Simulation summary

- Li5Mn3(PO4)4 (space group Pm): r2SCAN+U net moment per formula unit 14.0 μB
- ThMnCoP2 (space group I4/mmm, tetragonal): r²SCAN total magnetic moment per formula unit 0.00 μB
- SrAuSnF7 (space group Ima2, orthorhombic): r2SCAN+rVV10 magnetic moment 0.00 μB per formula unit
- lead(II) arsenate (space group P21/c, monoclinic): r2SCAN+rVV10 total magnetic moment per formula unit 0.00 μB
- Pt2IrO6 (space group Pbcn): r²SCAN total spin moment 0.00 μB per formula unit
- 1T-tantalum carbosulfide: r2SCAN+D3 total spin moment per formula unit 0.00 μB
- NdCoAsO (space group P4/nmm): r²SCAN (remark: 4f moments left out; the magnetic order is undecided) total spin moment 0.59 μB per formula unit
- Mg2TiPN4 (space group Fmm2, orthorhombic): HSE net magnetic moment 0.00 μB per formula unit
- AlBrCl4 (space group C2/c, monoclinic): rev-vdW-DF2 net magnetic moment per formula unit 0.00 μB
- Ti6Pd5Pt (space group Cmmm): r²SCAN total magnetic moment 0.00 μB per formula unit
- Zn3NiTe5 (space group Pm, monoclinic): r2SCAN+rVV10 net magnetic moment 0.00 μB/formula unit
- Fe3Ir2Pd (space group P4/mmm, tetragonal): r²SCAN total magnetic moment 0.00 μB per formula unit
- BaSrCrSnO6 (space group F-43m, cubic): r2SCAN+U total spin moment 2.0 μB per formula unit
- layered perovskite potassium tetrafluoromanganate(II): DFT-LDA (remark: other calculations of this phase find no net moment) net magnetic moment 5.00 μB/formula unit
- LaI5 (space group P21/m, monoclinic): r2SCAN+rVV10 total magnetic moment 0.00 μB per formula unit
- Ti2AlC MAX phase (space group P63/mmc): r²SCAN net magnetic moment 0.00 μB/formula unit